LiThRh$_2$ (P4/mmm, No. 123) | r2SCAN meta-GGA | conventional cell volume (4 atoms): 69.20 Å³ | volume per atom: 17.30 Å³
MgHg$_3$S$_3$Se (R3m, No. 160) | DFT (PBEsol) | conventional cell volume (hexagonal axes): 611.1 Å³ | number of formula units Z: 3
AgIn$_{26}$As$_{26}$I (R3m, No. 160) | HSEsol | conventional cell volume (hexagonal axes, Z = 3): 4517 Å³ | volume per atom: 27.88 Å³
GdIBrCl (Cmc2$_1$, No. 36) | r2SCAN+rVV10 | conventional cell volume (Z = 4): 482.6 Å³ | volume per atom: 30.16 Å³
Mg$_4$ZnSeTe$_4$ (R3m, No. 160) | r2SCAN meta-GGA | conventional cell volume (hexagonal axes): 932.8 Å³ | number of formula units Z: 3 | volume per atom: 31.09 Å³
cobalt trifluoride (CoF$_3$) (C2/c, No. 15) | r2SCAN+U | conventional cell volume (Z = 4): 192.2 Å³
W2Ru (P-3m1) | r2SCAN meta-GGA | conventional cell volume (Z = 1): 46.02 Å³ | volume per atom: 15.34 Å³
ZrPtSi (Pnma, No. 62) | PET-OMat-S+D3(BJ) (machine-learned potential) | conventional cell volume: 192.0 Å³ | number of formula units Z: 4
W$_4$S$_3$Se$_5$ (Cm, No. 8) | GFN1-xTB (tight binding) | conventional cell volume: 434.2 Å³ | number of atoms in the cell: 24
NaLi$_2$YP$_2$ (P-3m1, No. 164) | DFT (PBEsol) | conventional cell volume (Z = 1): 103.3 Å³
ScCu$_4$Zn$_4$ (I4/mmm, No. 139) | r2SCAN meta-GGA | conventional cell volume: 246.2 Å³ | number of formula units Z: 2
rhombohedral barium bismuthate (R-3, No. 148) | MACE-MPA-0 (machine-learned potential) | conventional cell volume (hexagonal axes, Z = 6): 515.7 Å³
MoRh (P4/mmm, No. 123) | DFT (PBEsol) | conventional cell volume (Z = 1): 28.52 Å³
In$_2$SeS (P-6m2, No. 187) | PET-OMat-S+D3(BJ) (machine-learned potential) | conventional cell volume (8 atoms): 222.9 Å³ | volume per atom: 27.86 Å³
Li$_2$PbWO$_6$ (P4/m, No. 83) | r2SCAN+rVV10 | conventional cell volume (10 atoms): 118.7 Å³
Sr2ZnO2ClBr (I4mm) | r2SCAN meta-GGA | conventional cell volume (Z = 2): 268.1 Å³